* Pt2B3 (P6_3/mmc): r²SCAN unit cell volume (10 atoms) 107.6 Å³
* Al2GaAs3 (Imm2): GFN1-xTB (tight binding) unit cell volume (Z = 2) 269.2 Å³, volume per atom 22.44 Å³
* cadmium germanium nitride (I-42d): r²SCAN unit cell volume (Z = 4) 210.2 Å³, volume per atom 13.14 Å³
* MoW3Se8 (Imm2): GFN1-xTB (tight binding) unit cell volume 457.0 Å³, number of formula units Z 2, volume per atom 19.04 Å³
* barium digermanide (P4_332): r²SCAN unit cell volume 334.9 Å³, number of formula units Z 4
* Sr4Se3S (Pm-3m): r²SCAN+rVV10 unit cell volume 237.0 Å³, number of formula units Z 1, volume per atom 29.62 Å³
* Cu3Ag2F10 (C2/m): r²SCAN unit cell volume 713.4 Å³, number of formula units Z 4
* Sc3Ge4 (Cmcm): r²SCAN+rVV10 unit cell volume (Z = 4) 525.8 Å³, volume per atom 18.78 Å³
* spinel dimagnesium silicate: rigid-ion Morse (force field) unit cell volume (Z = 8) 542.0 Å³
* CuPtCaSr (F-43m): PET-MAD-S 1.6 (machine-learned potential) unit cell volume (Z = 4) 372.5 Å³
* Ni3Se8 (R-3): r²SCAN unit cell volume (hexagonal axes, 33 atoms) 638.6 Å³, volume per atom 19.35 Å³
* LaSnP2 (P4/mmm): GGA-PBEsol unit cell volume 98.63 Å³, number of formula units Z 1
* UScO3 (Imma): r²SCAN unit cell volume (20 atoms) 263.4 Å³, volume per atom 13.17 Å³
* TaNbV2C3 (R3m): HSE unit cell volume (hexagonal axes, Z = 3) 229.5 Å³, volume per atom 10.93 Å³
* Nb2TiZrB8 (Cmmm): r²SCAN unit cell volume 223.6 Å³, number of formula units Z 2, volume per atom 9.317 Å³
* V3C2 (Cmcm): GGA-PBEsol unit cell volume (Z = 4) 190.2 Å³